DFT results

a film of W$_{2}$C(010) on SnS(100) was studied in r²SCAN+rVV10, where its shortest nearest-neighbor distance across the interface equals 2.30 angstrom.
Within HSE06, the (110) facet of orthorhombic CaReO$_{4}$Cl·2H$_{2}$O (Cmcm) (O termination above Cl, from the bulk band edges) is found to have a surface electron affinity χ of 3.87 eV.
orthorhombic ZrVCo$_{2}$ (Pnma) was studied in r2SCAN, where its formation enthalpy equals -0.07 eV/atom.
Rb4CaCd3Cl12 (Im-3m) was studied in r²SCAN+rVV10 shifted to the HSE06 gap, where its refractive index n (λ → ∞) equals 1.72, its high-frequency dielectric constant ε$_{∞}$ equals 2.95, its refractive index at 589 nm equals 1.74, its reciprocal dispersive power equals 37, its direct absorption edge (α = 1 μm⁻¹) equals 4.89 eV and its calculated onset energy in excess of the band gap E$_{g}$ equals 0.72 eV.
Within LDA, rhombohedral Li$_{2}$Mg$_{2}$Cu (R$\bar{3}$m) is found to have a mass density of 2.59 g/cm3, a ΔE vs. competing phases of 15 meV atom⁻¹ and a total density of states (TDOS) at E$_{F}$ of 0.37 per eV per atom.
Sr2Ni3Al9 (C2/c) was studied in r2SCAN, where its principal EFG component V$_{zz}$ at the Sr site equals 0.66 ×10²¹ V/m², its EFG asymmetry parameter η at the Sr site equals 0.68, its absolute value of eQV_zz/h at the strontium nucleus equals 4.86 MHz and its Sr NQR frequency ν$_{NQR}$ (highest line) equals 0.780 MHz.
TiCoSb(110) on top of CuGaSe$_{2}$(101) was studied in r²SCAN+rVV10 with HSE06 band edges, where its band offset VBM(TiCoSb) − VBM(CuGaSe$_{2}$) equals 0.259 eV and its band offset CBM(TiCoSb) − CBM(CuGaSe$_{2}$) equals 0.295 eV.
Within PET-OMAD-S (machine-learned potential), rhombohedral Pd$_{3}$Au$_{2}$Sn$_{3}$ (R$\bar{3}$m) is found to have a volume of 18.1 Å³/atom.